compound; space group; theory; result
cubic MgNSc₃; Pm3̄m; r²SCAN; "E_above_hull 0.0 meV/atom; atomisation energy per atom 4.62 eV/atom; total density of states (TDOS) at EF 0.77 per eV per atom; γ_band 9.15 mJ/(mol K²); density 3.13 g/cm3"
LaCrO4; I41/amd; r²SCAN+U; "vibrational entropy at 50 K 10.2 J/(mol K); vibrational entropy at 100 K 38.4 J/(mol K); vibrational entropy at 200 K 91.8 J/(mol K); vibrational entropy at 298 K 133.8 J/(mol K); vibrational entropy at 600 K 222.6 J/(mol K); vibrational entropy at 1000 K 295.2 J/(mol K)"
MnIr3; Pm-3m; r²SCAN; "CV at 50 K 30.8 J/(mol K); CV at 100 K 68.0 J/(mol K); CV at 200 K 89.6 J/(mol K); CV at 298 K 95.2 J/(mol K); CV at 600 K 98.4 J/(mol K); CV at 1000 K 99.2 J/(mol K)"
hexagonal Hg₃La; P6₃/mmc; PBEsol, harmonic; "ratio of upper to lower edge frequency of the lowest phonon band gap (PBEsol, 1 if no gap) 1; PBEsol zero-point energy 12.5 meV/atom; vibrational contribution to the entropy at T = 298 K from DFT-PBEsol 223.2 J/(mol K)"